Simulation summary

crystal & space group & method & result \\
\hline
In4N2PSb & Cm & DFT-PBEsol & conventional cell volume (Z = 2) 349.4 Å³ \\
C32H30N4O10 & P-1 & r2SCAN+rVV10 & conventional cell volume (Z = 1) 696.9 Å³ \\
Cu2Ge3SiSr2 & Amm2 & DFT-PBEsol & conventional cell volume (16 atoms) 316.5 Å³; volume per atom 19.78 Å³ \\
Bi3Pd4SnSr2 & P-4m2 & r2SCAN+rVV10 & conventional cell volume (10 atoms) 245.3 Å³ \\
CsScSeTe & R3m & DFT-PBEsol & conventional cell volume (hexagonal axes) 372.6 Å³; number of atoms in the cell 12 \\
K3Ca(BO3)2 & C2/m & DFT-r2SCAN & conventional cell volume 354.7 Å³; number of atoms in the cell 24 \\
La4Pt & P2/m & DFT-HSE06 & conventional cell volume 184.2 Å³; number of formula units Z 1 \\
Hg5SSe3Te & Imm2 & PET-OMat-S (machine-learned potential) & conventional cell volume 624.0 Å³; number of formula units Z 2; volume per atom 31.20 Å³ \\
KLi2BO3 & Pnma & DFT-r2SCAN & conventional cell volume (Z = 4) 325.1 Å³; volume per atom 11.61 Å³ \\
Bi3Sb4Sn & Amm2 & r2SCAN+rVV10 & conventional cell volume 511.8 Å³; number of formula units Z 2 \\
rammelsbergite (nickel diarsenide) & Pnnm & revPBE & conventional cell volume (Z = 2) 104.2 Å³ \\
VMoN2 & P-6m2 & DFT (LDA) & conventional cell volume (Z = 2) 72.22 Å³ \\